HSE06 + SOC predicts that electrons as charge carriers in delafossite silver aluminium oxide (R-3m) has a Seebeck coefficient at room temperature and a carrier concentration of 1e+18 cm⁻³ of -438 uV/K, a Seebeck coefficient at room temperature and a carrier concentration of 1e+19 cm⁻³ of -246 uV/K, a Seebeck coefficient at room temperature and a carrier concentration of 1e+20 cm⁻³ of -89 uV/K and a Seebeck coefficient at room temperature and a carrier concentration of 1e+21 cm⁻³ of -24 uV/K. PET-OMAD-S (machine-learned potential) gives Al5Zn3 (Cmmm) a lowest Γ-point phonon frequency excluding acoustic modes (imaginary reported as negative) of 86.59 cm⁻¹. r2SCAN meta-GGA gives Nb2NiPd (P4/mmm) an electronic density of states at the Fermi level N(EF) of 0.91 per eV per atom. r2SCAN+rVV10 predicts that amorphous germanium-arsenic-tellurium-selenium (31 at.% Ge, 12 at.% As, 47 at.% Te and 10 at.% Se) (remark: a learned potential made the glass; this method failed its lab check; its conductivities tend to be low) has a κAF at 600 K of 0.139 W m-1 K-1. r2SCAN+U gives AuO6V2 (Ibam) an electron effective mass for density of states calculations of 9.3 m0, a Nc at room temperature of 7.1e+20 cm⁻³, a gap to the next-higher conduction band in the same spin channel of 0.42 eV, a hole effective mass of 5.6 m0, a density of states effective mass of holes of 9.2 m0 and a valence band effective density of states Nv at room temperature of 7e+20 cm⁻³. r2SCAN meta-GGA gives Mg2N3V (Cmc2_1) a gravimetric heat capacity at constant volume (298 K) of 0.732 kJ/(kg K). r2SCAN + SOC predicts that C20H12FeN8Pd (P-1) has a ratio of electrical conductivity to relaxation time at 900 K without doping of 0.00015 ×10¹⁸ per Ω m s. MS1 predicts that CaPbS2 (C2/m) has a calculated direct band gap of 2.314 eV. r2SCAN meta-GGA predicts that MnSi2Ta (Cmmm) has a max. atomic moment of 1.93 Bohr magnetons, a magnetisation μ0M of 0.00 T, an absolute value of the spin polarization at EF of 0.00 % and an energetic preference for ferromagnetism over the lowest-lying alternative ordering of -10 meV per magnetic atom. r2SCAN meta-GGA predicts that Sc3ReO (Cmcm) has a crystallographic density Dx of 6.91 g/cm³, an energy relative to competing phases of 94 meV/atom, an atomization energy per atom of 5.80 eV per atom and a density of states at the Fermi level of 0.43 per eV per atom. r2SCAN meta-GGA gives AgBa2Ca (P4mm) a volume per atom of 43.2 Å^3/atom. r2SCAN+rVV10 gives cubic GaAs(110) covered by tetragonal BaTe2(112) a work of interfacial separation of 0.65 J/m2, a minimum interfacial distance of 2.67 Å and an interface dipole of -0.91 eV. r2SCAN+rVV10 gives AuO2Rb5Se (P4/mmm) a valence-band separation Ev1 − Ev2 of 0.00 eV. r2SCAN+rVV10 with HSE06 band edges predicts that an orthorhombic NbB(001) contact on tetragonal HfSiO4(101) (remark: this method failed a lab check: a barrier's change between two metals on one substrate) has an n-type SBH of 3.20 eV and a p-type SBH of 4.09 eV. r2SCAN+U predicts that C2CaMnO6 (R-3) (T = 600 K) has a frequency ω at which the normalized cumulative κL reaches 50% of 77 cm⁻¹ and a frequency ω at which the normalized cumulative κL reaches 90% of 219 cm⁻¹. a dielectric-dependent hybrid + SOC predicts that the interface of KTa0.5Nb0.5O3 with Sr0.5Ca0.5SnO3, pseudomorphic on SrTiO3(001) (remark: this method failed a lab check: barrier for electrons) has a CBM of Sr0.5Ca0.5SnO3 relative to KTa0.5Nb0.5O3 of 1.107 eV. r2SCAN meta-GGA gives aluminum at the silicon position in amorphous HfSiO4 (mean of the individual site values) (remark: the same calculation in HSE06 failed its lab check; a learned potential made the glass) a charge-state transition level (-/0) referenced to the VBM of 0.52 eV. r2SCAN+rVV10 gives C14H14ClNO4 (P-1) a n(N 2p) per atom summed over filled states of 3.5, a band center ε_2p − E_VBM of occupied N states of -4.33 eV, a n(Cl 3p) per atom summed over filled states of 5.1 and a band center ε_3p − E_VBM of occupied Cl states of -3.91 eV. r2SCAN meta-GGA gives Al2Ge2O7 (C2/m) (9 GPa) (remark: doubtful) a reciprocal of the direction-averaged inverse hole effective mass of 1.734 m0. DFT-LDA gives O6Pb2Ti (P-31m) an electron effective mass of 0.25 m0. r2SCAN+rVV10 predicts that MnMo11O48YZr5 (Cm) has a B0 of 33 GPa. SevenNet-0 (machine-learned potential) predicts that PtTi3 (Pm-3n) (4.5 GPa) has a lowest Γ-point phonon frequency excluding acoustic modes (imaginary reported as negative) of 75.88 cm⁻¹. DFT (PBEsol) predicts that CaIn3Bi2 (C2/c) has an average DOS within approximately ±0.4 eV of the Fermi level of 0.450 states/eV per atom. r2SCAN meta-GGA gives Mg3Ag3AuZn2 (P-62m) an Im ε_inter at ħω = 3 eV of 9.3 and an Im ε_inter at ħω = 5 eV of 2.5.